NiSe in P4/nmm
functional: r2SCAN
magnetization μ_0M (r2SCAN): 0.00 T